r2SCAN gives selenium monosulfide (P3221) an electronic permittivity by r2SCAN of 6.74.
r2SCAN gives ZnP2 (P41212) an electronic permittivity by r2SCAN of 9.04.
r2SCAN gives Ca4SbBr5 (I41/amd) an electronic permittivity by r2SCAN of 3.98.
r2SCAN predicts that CuLi2Sb (F-43m) has an electronic permittivity by r2SCAN of 14.66.